{"formula": "neodymium erbium sulfide NdEr3S6", "sg": "P21/m", "case": "Nd monovacancy (VNd), under the most favorable growth conditions for the defect", "xc": "r2SCAN with HSE06 band edges", "remark": "further charges may be stable", "formation energy with the Fermi level at midgap [eV]": 2.02}
{"formula": "zinc gallium selenide Zn3Ga2Se6", "sg": "R3", "case": "evaluated at temperature T = 600 K", "xc": "r2SCAN", "50% quantile of the κL-weighted phonon frequency distribution [1/cm]": 33, "90% quantile of the κL-weighted phonon frequency distribution [1/cm]": 59}
{"formula": "francium vanadium bromide Fr3V2Br9", "sg": "P63/mmc", "xc": "r2SCAN+U+rVV10", "root mean square atomic displacement (Fr, ∥ c, 298 K) [Å]": 0.165, "root-mean-square displacement of francium perpendicular to the c axis at 298 K [Å]": 0.158, "root mean square atomic displacement (V, ∥ c, 298 K) [Å]": 0.131, "root-mean-square displacement of vanadium perpendicular to the c axis at 298 K [Å]": 0.133, "root mean square atomic displacement (Br, ∥ c, 298 K) [Å]": 0.154, "root-mean-square displacement of bromine perpendicular to the c axis at 298 K [Å]": 0.151}
{"formula": "Ag2GeTe3", "sg": "Cc", "case": "electrons as charge carriers", "xc": "HSE06 with spin–orbit coupling", "Seebeck coefficient S at T = 300 K and doping concentration 1e+18 cm⁻³ [μV/K]": -174, "Seebeck coefficient S at T = 300 K and doping concentration 1e+19 cm⁻³ [μV/K]": -65, "Seebeck coefficient S at T = 300 K and doping concentration 1e+20 cm⁻³ [μV/K]": -70}
{"formula": "tantalum niobium nitride Ta3Nb4N7", "sg": "I4/mmm", "case": "substitutional B impurity at the N site (BN) (site 4 of 4), x_B = 7.14%", "xc": "PBEsol", "D(E) averaged from about 0.4 eV below to about 0.4 eV above EF [states/eV per atom]": 0.399}
{"formula": "intermetallic Y5Pt6", "sg": "Cmmm", "xc": "r2SCAN", "density [g/cm³]": 11.1}
{"formula": "intermetallic LaPd5In2", "sg": "Immm", "xc": "r2SCAN", "average Bader charge of La [e]": 1.52, "average Bader charge of Pd [e]": -0.56, "average Bader charge of In [e]": 0.63}
{"formula": "tin tungsten oxide SnWO4", "sg": "P213", "xc": "r2SCAN", "remark": "signs depend on the cell's orientation", "second harmonic generation (SHG) coefficient d14 [pm/V]": 0.19}
{"formula": "intermetallic Zr3PtAu2Al3", "sg": "P-62m", "xc": "r2SCAN", "reflectivity (450 nm) [%]": 54, "reflectivity (550 nm) [%]": 51, "reflectivity (633 nm) [%]": 52, "reflectivity (650 nm) [%]": 52}
{"formula": "AgNTe2", "sg": "Cmmm", "xc": "r2SCAN+rVV10", "hyperbolic bandwidth [eV]": 1.51, "average imaginary part of the interband relative permittivity (800–2500 nm)": 18}
{"formula": "magnesium nickel germanide MgNiGe", "sg": "I4/mmm", "xc": "r2SCAN", "λ_dip (reflectance) [nm]": 400, "R_min at the reflectivity dip [%]": 35}
{"formula": "iron aluminum silicide Fe4AlSi3", "sg": "R3", "xc": "r2SCAN", "density [g/cm³]": 6.11, "energy relative to competing phases [meV/atom]": 39, "E_coh per atom [eV per atom]": 4.79, "DOS at EF [per eV per atom]": 0.58}
{"formula": "CdBeS2", "sg": "I-42d", "case": "at 300 K", "xc": "r2SCAN", "median mean free path of heat-carrying phonons [nm]": 210, "median heat-carrier speed [km s⁻¹]": 2.7, "median relaxation time of heat-carrying phonons [ps]": 66}
{"formula": "intermetallic Co2Pd3Ni(11-20)", "sg": "P3m1", "case": "thickness t = 6.6 Å", "xc": "HSE06", "calculated VBM–CBM gap [eV]": 0.00}
{"formula": "As3Ga3InP", "sg": "Amm2", "xc": "GFN1-xTB (tight binding)", "min. optical phonon freq. at Γ (imag. as negative) [1/cm]": 21.55}
{"formula": "copper magnesium aluminum selenide CuMg2AlSe4", "sg": "I-42m", "xc": "r2SCAN shifted to the HSE06 gap", "n⊥c (λ = 589 nm)": 2.40, "refractive index along the c axis at 589 nm": 2.34}
{"formula": "C4H4ClN3", "sg": "P21/c", "xc": "HSE06", "calculated VBM–CBM gap [eV]": 3.42}
{"formula": "Mg5Te4Se", "sg": "P3m1", "case": "Se vacancy, site 1b at 1/3 2/3 0.02", "xc": "HSE06", "(+2/0) CTL above the VBM [eV]": 1.71, "(+2/0) CTL below the CBM [eV]": 1.00}
{"formula": "tantalum rhenium oxide TaReO6", "sg": "P21", "xc": "BEEF-vdW", "E_f [eV per atom]": -2.10}
{"formula": "BaAu2VSe4", "sg": "I222", "case": "(001) surface, 8.3 Å film", "xc": "BEEF-vdW", "work function φ [eV]": 5.14}
{"formula": "barium indium selenide BaIn2Se4", "sg": "I422", "xc": "r2SCAN+rVV10", "E_hull [meV/atom]": 28, "E_coh per atom [eV per atom]": 3.84, "density [g/cm³]": 5.23}
{"formula": "cubic FeCo(110) on rock-salt NiO(100)", "xc": "r2SCAN+rVV10", "shortest interfacial contact distance [Å]": 2.00, "interfacial dipole shift [eV]": 1.03}
{"formula": "tetragonal NbP(101) on a zircon-type ZrSiO4(100) substrate", "xc": "r2SCAN+rVV10 with HSE06 band edges", "remark": "this method failed a lab check: a barrier's change between two metals on one substrate", "n-SBH [eV]": 1.88, "p-SBH [eV]": 4.61}
{"formula": "strontium iridium tantalum oxide Sr2IrTaO6", "sg": "C2/m", "xc": "r2SCAN with spin–orbit coupling", "ratio of electrical conductivity to relaxation time along the highest-conductivity axis at 900 K without doping [×10¹⁸ per Ω m s]": 0.00079, "undoped σ/τ along the second-best conducting axis at 900 K [×10¹⁸ per Ω m s]": 0.00041, "undoped σ/τ along the least conducting axis at 900 K [×10¹⁸ per Ω m s]": 0.00040}